Computed values

When PdPt₂Al₂ (No. 127) is calculated with r2SCAN, the cell volume is 148.7 Å³ and the number of formula units Z is 2.